Ba3Zr2TiO9 (P-3m1), (10-10) surface, ending in half a plane of O over BaTiO, from the bulk band edges
functional: HSE06
surface ionisation energy: 6.79 eV

brownmillerite Sr2In2O5 (Ima2), (010) surface, ending in half a plane of O over O, from the bulk band edges
functional: r2SCAN
surface ionisation energy: 5.66 eV

ordered In0.25Al0.75Sb (No. 215), (100) surface, terminated by Al (out of InAl) over 2 Sb, from the bulk band edges
functional: HSE06
surface ionisation energy: 5.47 eV

sulvanite Cu3NbTe4, (100) surface
functional: r2SCAN+rVV10
surface ionisation energy: 4.56 eV

InGa2As3 (No. 20), (110) surface, 16.5 Å thick film
functional: HSE06
surface ionisation energy: 4.91 eV

calcium gallate (No. 62), (130) surface
functional: r2SCAN
surface ionisation energy: 6.13 eV

cubic Na3PSe4 (I-43m), (110) surface
functional: r2SCAN+rVV10
surface ionisation energy: 4.29 eV

ordered W0.5Mo0.5O3 (No. 2), (001) surface
functional: r2SCAN+U+rVV10
surface ionisation energy: 8.15 eV

Sr3Ga2P4 (No. 15), (101) surface, terminated by Ga over P, from the bulk band edges
functional: r2SCAN
surface ionisation energy: 3.67 eV

Ag2CuO4 (I41/a), (001) surface
functional: r2SCAN+U+rVV10
surface ionisation energy: 6.80 eV

SrAcGaTiO6 (No. 129), (211) surface
functional: r2SCAN
surface ionisation energy: 5.74 eV

lead(II) phosphate (No. 15), (100) surface, terminated by a half-occupied layer of Pb over O, from the bulk band edges
functional: r2SCAN
surface ionisation energy: 5.64 eV

Sr3CuRhO6 (No. 15), (010) surface, terminated by Sr2O2 over Sr, from the bulk band edges
functional: HSE06
surface ionisation energy: 3.73 eV

Sr4Hf3SnO12 (P-1), (010) surface, ending in 2 O over SrO, from the bulk band edges
functional: r2SCAN
surface ionisation energy: 6.61 eV

Cs3CdCl5 (I4/mcm), (110) surface, ending in Cs2Cl2 over CsCl2, from the bulk band edges
functional: r2SCAN+rVV10
surface ionisation energy: 6.30 eV

Zn2CdS3 (No. 36), (110) surface, 17.5 Å thick film
functional: PBEsol
surface ionisation energy: 5.99 eV

AsTeSe (C2/m), (11-2) surface, ending in AsTeSe over AsTeSe, from the bulk band edges
functional: HSE06
surface ionisation energy: 4.99 eV

potassium hexafluoroiridate(V) (No. 166), (11-20) surface, 11.4 Å thick film
functional: r2SCAN+rVV10
surface ionisation energy: 7.36 eV

La3MnFeS7 (No. 173), (10-10) surface, terminated by a half-occupied layer of Mn over S, from the bulk band edges
functional: HSE06
surface ionisation energy: 5.35 eV

Ca4GeN4 (P-1), (010) surface, ending in Ca over Ca and N, from the bulk band edges
functional: HSE06
remark: The ionisation energy lies outside the usual range, so it may be wrong
surface ionisation energy: 1.95 eV

DyNiBi (No. 216), (111) surface, terminated by Dy over Ni, from the bulk band edges
functional: r2SCAN
remark: 4f levels left out
surface ionisation energy: 3.04 eV

pyrochlore Mn2Sc2O7, (110) surface, terminated by a half-occupied layer of O over a half-occupied layer of MnSc, a half-occupied layer of O and MnScO3, from the bulk band edges
functional: r2SCAN+U
surface ionisation energy: 6.82 eV

ordered inverse spinel magnesium indium oxide (No. 91), (210) surface, terminated by a half-occupied layer of Mg2O4 over MgIn3O4, from the bulk band edges
functional: HSE06
surface ionisation energy: 7.35 eV

ordered Ge0.4375Si0.5625 (No. 1), (10-4) surface, terminated by Ge3Si5 over Ge4Si4, from the bulk band edges
functional: r2SCAN
surface ionisation energy: 4.90 eV